[r2SCAN meta-GGA] cubic Cm2Zr2O7 (Fd-3m, No. 227): electron effective mass m_n* (density of states) = 0.60 m₀, effective density of states at the conduction band edge at 300 K = 1.2e+19 cm^-3, spacing of the two lowest conduction bands in the spin channel of the CBM = 0.97 eV, m_h* = 4.7 m₀, density-of-states mass m_d* for holes = 4.8 m₀, effective density of states at the valence band edge at 300 K = 2.6e+20 cm^-3